First-principles data

formula  symmetry  system  method  remark  electron band mass [mₑ]
Br3I3Rb2Zr  R-3m  (2,2) superlattice  PBEsol  doubtful  1.16